PBE+U gives Ba₂NiGe₂O₇ (P2₁2₁2) (remark: another spin order may be lower) a net magnetic moment per f.u. of 2.00 μB.
DFT-LDA gives Fe5Pt4Ni (P4/mmm) (remark: another spin order may be lower) a total magnetization of 15.90 μB per formula unit.
r2SCAN meta-GGA predicts that CaMgZr₂N₄ (R-3m) has a total spin moment of 0.00 μB per formula unit.
DFT (PBE) gives MnCoNi₆ (P4/mmm) a total spin moment of 8.93 μB/formula unit.
r2SCAN meta-GGA predicts that CdSnTe2 (R-3m) has a net magnetic moment of 0.00 μB per formula unit.
HSE06+D3 predicts that InGaN₂ (I-42d) has a total magnetic moment of 0.00 μB/formula unit.
optB88-vdW gives FePtNi₂B₂ (Fmm2) (remark: another spin order may be lower) a magnetic moment of 1.90 μB/formula unit.
r2SCAN+U gives CsTlW2O8 (P-3) a magnetic moment per formula unit of 0.00 μB.
r2SCAN meta-GGA gives Cu₆MnSb₆SiF₄₂ (R-3) (remark: the magnetic order is undecided) a magnetic moment of 5.05 μB/formula unit.
DFT (PBEsol) gives MnCo₂In (Fm-3m) (remark: other calculations of this phase find no net moment) a net moment per formula unit of 4.32 μB.
r2SCAN meta-GGA predicts that MgTiTa₂N₄ (P-3m1) (remark: the magnetic order is undecided) has a total magnetic moment of 0.07 μB/formula unit.
r2SCAN meta-GGA gives SbBO₃ (R3c) a net magnetic moment of 0.00 μB/formula unit.
rev-vdW-DF2 predicts that AgPtPS₂ (Cmc2₁) has a magnetic moment per formula unit of 0.00 μB.
r2SCAN meta-GGA gives Pr₂CoCrO₆ (P2₁/c) (remark: 4f moments left out) a net moment of 3.0 μB/formula unit.
DFT (PBE) gives Ni₇Ag₂Cu₁₉ (P4/mmm) a net magnetic moment of 0.00 μB/formula unit.
r2SCAN+rVV10 gives Li₂B₂Se₅ (C2/c) a total magnetic moment per formula unit of 0.00 μB.